Simulation summary

r2SCAN shifted to the HSE06 gap gives CdBaAs₂O₇ in No. 2 a photon energy at which the direct absorption coefficient reaches 1 μm⁻¹ of 5.26 eV, a theoretical offset of the absorption onset above the band gap of 0.64 eV, a photon energy at which the direct absorption coefficient reaches 10 μm⁻¹ of 5.80 eV, a direct-transition absorption coefficient α(589 nm) of 0.00 per μm and a η_max of an ideal 0.5 μm thick solar cell (direct transitions only) of 0.0 %.
r2SCAN meta-GGA gives a Mn₂B₃(001) slab in No. 63 (Mn₂B₃-terminated, with Mn₂B₃ beneath) a Mn surface-atom displacement along the outward normal, referenced to the slab center of -0.01 angstrom and a B surface-atom displacement along the outward normal, referenced to the slab center of -0.05 angstrom.
HSE06+D3 predicts that Mn₁₆O₄₈ICl₁₅ in No. 6 has a mass per unit volume of 2.68 g/cm3.
r2SCAN shifted to the HSE06 gap predicts that NaAgHfF6 in P-31c has a photon energy at which the direct absorption coefficient reaches 1 μm⁻¹ of 6.20 eV, a theoretical offset of the absorption onset above the band gap of 0.99 eV, a photon energy at which the direct absorption coefficient reaches 10 μm⁻¹ of 7.45 eV, a direct-transition absorption coefficient α(589 nm) of 0.00 per μm and a η_max of an ideal 0.5 μm thick solar cell (direct transitions only) of 0.0 %.
r2SCAN meta-GGA predicts that Sn₂InRh in No. 63 has a density of states at the Fermi level with spin-orbit coupling of 0.36 per eV per atom.
r2SCAN meta-GGA gives Ag₂KRbSe₂ in No. 164 (remark: without LO-TO splitting) a highest Γ-point phonon frequency of 147 cm⁻¹.
GLLB-SC predicts that WO3 in P4/nmm (+4.5% shear strain between [001] and [110]) has a theoretical direct gap E_g,dir of 2.184 eV. Experiment gives unstrained WO3 (P21/c) a smallest direct gap of 3.5 eV (direct optical gap, photoelectrochemical).
r2SCAN+rVV10 with HSE06 band edges gives trigonal BaMg₂Sb₂(10-11) grown on tetragonal Zr₃GeO₈(101) a barrier height for holes going from BaMg₂Sb₂ to Zr₃GeO₈ of 4.03 eV and a barrier height for electrons going from Zr₃GeO₈ to BaMg₂Sb₂ of -0.52 eV.
r2SCAN meta-GGA gives Zn₄Au in No. 87 a density of states at the Fermi level with spin-orbit coupling of 0.23 per eV per atom.
r2SCAN+rVV10 predicts that a Bi₂AlGa(102) slab in No. 122 has an E_surf of 0.55 J m⁻².
DFT-LDA predicts that RbZnBi in P4/nmm (remark: without LO-TO splitting) has a highest Γ-point phonon frequency of 168 cm⁻¹.
r2SCAN meta-GGA gives Ge₃Si₃N₈ in No. 146 (uniaxially strained by -3% along [0001]) a hole effective mass m_h* harmonically averaged over directions of 1.283 m_0, an elastic strain energy of 13.81 meV per atom and a σ (uniaxial, tension positive) of -14.22 GPa.
r2SCAN meta-GGA gives Zn₂Cd₂TeSe₃ in No. 5 a powder SHG coefficient of 29.1 pm/V, a largest nonlinear optical coefficient d with fundamental and second harmonic polarised in the same direction of 42.9 pm/V and a nonlinear optical Miller delta δ_M of 0.145 pm/V.
r2SCAN+rVV10 gives the (0001) surface of RbScO2 in P63/mmc a surface ionization energy (IE) calculated with a semilocal XC functional of 1.36 eV and a surface semilocal EA of -2.62 eV.
r2SCAN+U+rVV10 predicts that CdI2-type CoI₂ (calculated at 300 K) has a κ_lat (a axis) of 2.9 W/(m·K), a phonon thermal conductivity along b of 2.9 W/(m·K) and a κ_ph ∥ c of 0.63 W/(m·K).
r2SCAN with HSE06 band edges predicts that the point defect Mg_{Na} in Hf₂Na₅F₁₃ in No. 12 (on the 4i (0.16, 0, 0.43) site) (remark: further charges may be stable) has a (+1/0) charge transition level above the VBM of 6.92 eV and a (+1/0) charge transition level below the CBM of 2.11 eV.